First-principles data

Sr-Pd-Zn-Al compound Sr₂Pd₃ZnAl₄ [P4̄m2]; r2SCAN meta-GGA; states at the Fermi level 0.51 per eV per atom
Mn₃O₂F₄ [Pmn2₁]; HSE06 hybrid DFT; calculated band gap 1.25 eV
C₂₄H₃₂Br₂N₄O₆ [P1̄]; r2SCAN+rVV10 shifted to the HSE06 gap; onset of direct absorption at 1 per μm 4.22 eV; calculated onset above band gap 0.00 eV; onset of direct absorption at 10 per μm 4.30 eV; direct absorption at 589 nm 0.00 per μm; efficiency of an ideal solar cell 0.5 μm thick by direct absorption 0.0 %
Co-Sn compound CoSn [P6₃/mmc], (101̄0) face, 13.3 Å film; DFT-LDA; density of states within about 0.2 eV of the Fermi level 1.057 states/eV per atom